Computed values

## tetragonal LiLa2Zn2 in P4/mbm
r2SCAN results
unit-cell volume: 259.1 Å³
number of atoms in the cell: 10

## rhombohedral ZnPbSn2O6 in R3
r2SCAN results
unit cell volume (hexagonal axes, 30 atoms): 378.9 Å³
volume per atom: 12.63 Å³